We ran r2SCAN meta-GGA on brookite TiO<sub>2</sub> and found that its direction-averaged coefficient of linear thermal expansion (CLTE) at 300 K is 6.1 ×10⁻⁶ K⁻¹, its linear thermal expansivity α averaged over the range 300–1000 K is 7.5 ×10⁻⁶ K⁻¹, its full-QHA average linear expansion coefficient α at 300 K is 6.3 ×10⁻⁶ K⁻¹, its mean Gruneisen coefficient γ(300 K) is 1.35, its thermal pressure coefficient γ<sub>V</sub> at 300 K is 3.9 MPa/K and its relative volume increase due to zero-point motion is 0.67 % of volume. Experimentally, it has a linear thermal expansion coefficient of 11 10⁻⁶/K (brookite, polycrystal). Experimentally, TiO2 (rutile, P42/mnm) has a Grüneisen parameter of 1.65 (293 K).